First-principles data

formula; symmetry; method; shear modulus [GPa]; Young's modulus [GPa]; Poisson ratio; density [g/cm³]; hydrostatic bulk modulus [GPa]; universal anisotropy index
GaRhAg2; P4/mmm; DFT-r2SCAN; 54.3; 145; 0.33; 10.4; 144; 1.0